Computed values

compound & space group & case & method & remark & result \\
\hline
TiBe4(103) surface & I4/mmm & - & r2SCAN & - & surface energy per unit area 2.45 J m-2 \\
GaSiTe3 & P-31m & - & r²SCAN + spin-orbit coupling & The undoped crystal's own electrons and holes change the coefficient by 10 μV/K or more up to 10¹⁸ per cm³ at 300 K, up to 10¹⁹ at 600 K and up to 10²⁰ at 900 K, and the second set's often at heavier doping and lower temperature too. Those values, of which some even have their sign reversed, hang on the gap, and on giving electrons and holes the same relaxation time. r2SCAN usually makes a gap too narrow. HSE06 gives these bands a gap of 0.42 eV & intrinsic σ/τ at room temperature 0.087 ×10¹⁸ per Ω m s; intrinsic σ/τ at 600 K 1.2 ×10¹⁸ per Ω m s; intrinsic σ/τ at 900 K 4.0 ×10¹⁸ per Ω m s \\
Er2Co12P7 & P-6 & - & r2SCAN & - & volume per atom 11.7 Å^3/atom \\
Al(110)/Ag2O(110) junction & - & - & r²SCAN+rVV10 & - & minimum atom–atom distance between film and substrate 1.80 angstrom; dipole potential step across the interface 0.08 eV \\
NbRh & Pm-3m & on the lattice of MnRh & r2SCAN & - & density of states N(E) averaged over approximately EF ± 0.2 eV 1.439 states/eV per atom; average Fermi velocity 4.716 10⁵ m/s \\
SnMoSe4 & Cm & at 8 GPa & MVS & - & computed E_gap 0.00 eV \\
Cs3Li2PuBr8 & P-3m1 & - & r²SCAN+U & - & average atomic basin volume of cesium from Bader analysis 42.5 Å3; average atomic basin volume of lithium from Bader analysis 3.9 Å3; average atomic basin volume of plutonium from Bader analysis 21.0 Å3; average atomic basin volume of bromine from Bader analysis 46.7 Å3 \\
amorphous SiO2–SnO2–In2O3–ZnO (33.3 mol% SiO2, 33.3 mol% SnO2, 14.9 mol% In2O3, 18.4 mol% ZnO) & - & - & r²SCAN+rVV10 & a learned potential made the glass; this method failed its lab check; its conductivities tend to be low & Allen–Feldman thermal conductivity κAF at T = 600 K 0.768 W/mK \\